Calculated properties

r2SCAN gives Nb2Co2Au (space group P4/mbm) a distance to the convex hull of 12 meV per atom, a cohesive energy of 5.26 eV/atom, a density of states at the Fermi level of 0.60 per eV per atom, a bare linear specific-heat coefficient γb of 7.10 mJ/(mol K²), a mass per unit volume of 11.27 g/cc and a ΔHf (incl. SOC) of -0.131 eV/atom.